DFT results

| crystal | symmetry | theory | result |
|---|---|---|---|
| FePdPt2 | P4/mmm | r²SCAN | electric field gradient (EFG) V_zz at iron nuclei 0.99 ×10²¹ V/m²; electric field gradient asymmetry η at the iron nucleus 0.00; electric field gradient (EFG) V_zz at palladium nuclei -1.26 ×10²¹ V/m²; electric field gradient asymmetry η at the palladium nucleus 0.00; Pd quadrupolar coupling constant C_Q (absolute value) 20.1 MHz; highest nuclear quadrupole resonance frequency of palladium 6.03 MHz |
| Pb2TiSnO6 | P4/mmm | r²SCAN | bulk modulus B 181 GPa |